r2SCAN+rVV10 predicts that Br₃CuRb₂ (No. 62) has a phonon entropy at 50 K of 61.8 J/(mol K), a phonon entropy at 100 K of 139.8 J/(mol K), a phonon entropy at 200 K of 235.2 J/(mol K), a phonon entropy at 298 K of 293.4 J/(mol K), a phonon entropy at 600 K of 397.2 J/(mol K) and a phonon entropy at 1000 K of 473.4 J/(mol K).
PBEsol+DMFT gives the (010) surface of TiW3 (Immm) (4.4 Å film) a Sommerfeld coefficient γ of 12.560 mJ/(mol K²).
DFT-r2SCAN gives Cu₃InSr₄ (No. 25) an E above hull of 82 meV atom⁻¹, a cohesive energy (E_coh) of 2.78 eV/atom, a D(E_F) of 0.71 per eV per atom, a γ_bare of 13.44 mJ/(mol K²) and a D_calc of 4.48 g cm⁻³.
DFT-r2SCAN predicts that N₃ScW (No. 11) has a C_v(50 K) of 11.5 J/(mol K), a C_v(100 K) of 34.5 J/(mol K), a C_v(200 K) of 69.5 J/(mol K), a C_v(298 K) of 89.0 J/(mol K), a C_v(600 K) of 112.5 J/(mol K) and a C_v(1000 K) of 120.0 J/(mol K).
r2SCAN+rVV10 predicts that (C₄H₈N₁₀)Cl₂·2H₂O (No. 2) has a C_v(50 K) of 72 J/(mol K), a C_v(100 K) of 147 J/(mol K), a C_v(200 K) of 246 J/(mol K), a C_v(298 K) of 324 J/(mol K), a C_v(600 K) of 489 J/(mol K) and a C_v(1000 K) of 594 J/(mol K).
r2SCAN+rVV10 gives GaSiAsSe (P3m1) a phonon entropy at 50 K of 14.4 J/(mol K), a phonon entropy at 100 K of 41.6 J/(mol K), a phonon entropy at 200 K of 89.2 J/(mol K), a phonon entropy at 298 K of 123.2 J/(mol K), a phonon entropy at 600 K of 189.2 J/(mol K) and a phonon entropy at 1000 K of 239.2 J/(mol K).
PBEsol+DMFT predicts that Ge₂MoSi₂Ti (No. 22) has a Sommerfeld coefficient γ of 5.742 mJ/(mol K²).
r2SCAN+rVV10 gives amorphous Ge₀.₂₉Si₀.₁₈Se₀.₅₃ (remark: a learned potential made the glass) a vibrational entropy at 300 K of 4.41 k_B per atom and a zero point energy E_ZP of 33.6 meV atom⁻¹.
PBEsol+DMFT predicts that PtNi5 (P-3m1) has a Sommerfeld coefficient γ of 127.92 mJ/(mol K²).
DFT-r2SCAN predicts that LaRh₆Sb₃Si (No. 187) has an E above hull of 7 meV atom⁻¹, a cohesive energy (E_coh) of 5.19 eV/atom, a D(E_F) of 0.57 per eV per atom, a γ_bare of 14.7 mJ/(mol K²), a D_calc of 9.95 g cm⁻³ and a SOC-corrected formation energy of -0.740 eV/atom.
DFT-r2SCAN gives Ga₂Zn₃ (No. 166) an E above hull of 83 meV atom⁻¹, a cohesive energy (E_coh) of 1.94 eV/atom, a D(E_F) of 0.22 per eV per atom, a γ_bare of 2.55 mJ/(mol K²) and a D_calc of 7.14 g cm⁻³.
DFT-r2SCAN gives HfMn₅Nb₄ (No. 123) an E above hull of 94 meV atom⁻¹, a cohesive energy (E_coh) of 4.81 eV/atom, a D(E_F) of 0.33 per eV per atom, a γ_bare of 7.7 mJ/(mol K²), a D_calc of 9.48 g cm⁻³ and a SOC-corrected formation energy of 0.008 eV/atom.
DFT-r2SCAN gives AgB₃Ir₄ (No. 47) an E above hull of 30 meV atom⁻¹, a cohesive energy (E_coh) of 6.44 eV/atom, a D(E_F) of 0.33 per eV per atom, a γ_bare of 6.16 mJ/(mol K²), a D_calc of 15.79 g cm⁻³ and a SOC-corrected formation energy of -0.178 eV/atom.
DFT-r2SCAN gives FeCuZn2 (P4/mmm) an E above hull of 38 meV atom⁻¹, a cohesive energy (E_coh) of 2.92 eV/atom, a D(E_F) of 0.40 per eV per atom, a γ_bare of 3.72 mJ/(mol K²) and a D_calc of 8.30 g cm⁻³.
PBEsol+DMFT predicts that Co₂Ir₄Ru₃ (No. 71) has a Sommerfeld coefficient γ of 24.228 mJ/(mol K²).
PBEsol+DMFT predicts that VSnSe4 (P2/m) has a Sommerfeld coefficient γ of 22.170 mJ/(mol K²).